DFT results

Within r2SCAN, alpha-Cu2BaSe2 is found to have a dω/dP of the highest-frequency phonon of 5.7 cm-1/GPa, a Grüneisen parameter γi of the highest-wavenumber mode of 1.83, a minimum mode Grüneisen parameter for frequencies at or above 50 cm-1 of 1.4 and a bulk modulus of 63 GPa.